DFT-LDA gives Mo (I4/mmm) a unit cell volume (2 atoms) of 30.87 Å³.
SCAN gives BaZrO2Se (P4/mmm) a unit cell volume (5 atoms) of 98.64 Å³.
LAK predicts that Rb<sub>2</sub>Na<sub>2</sub>HgAs<sub>2</sub> (R-3m) has a cell volume (hexagonal axes, Z = 3) of 763.4 Å³.
DFT-LDA predicts that SnPbSTe (R3m) has a cell volume V (hexagonal axes) of 335.7 Å³, a number of formula units Z of 3 and a volume per atom of 27.97 Å³.
r2SCAN+rVV10 predicts that NaLi<sub>2</sub>Bi (Fm-3m) has a unit-cell volume (Z = 4) of 332.3 Å³.
PET-OMat-S (machine-learned potential) predicts that CoPdZn10 (C2/m) has a unit-cell volume (Z = 2) of 338.3 Å³.
WC predicts that VNbO<sub>4</sub> (Cmmm) has a unit cell volume of 129.9 Å³ and a number of formula units Z of 2.
PET-MAD-S 1.6+D3(BJ) (machine-learned potential) predicts that MgCdSTe (Pmm2) has a unit cell volume of 113.3 Å³ and a number of formula units Z of 1.
r²SCAN gives Pu<sub>2</sub>In<sub>3</sub>Bi<sub>3</sub> (Pmmm) a unit cell volume of 221.5 Å³, a number of atoms in the cell of 8 and a volume per atom of 27.69 Å³.
optPBE-vdW gives Hf<sub>3</sub>RhFe<sub>2</sub>Al<sub>3</sub> (P-62m) a cell volume V of 144.8 Å³ and a number of formula units Z of 1.
r²SCAN predicts that InBAsP (R3m) has a volume of the unit cell (hexagonal axes) of 233.2 Å³ and a number of formula units Z of 3.
r²SCAN gives ZrCdAs<sub>2</sub> (P-4m2) a unit cell volume (4 atoms) of 113.6 Å³.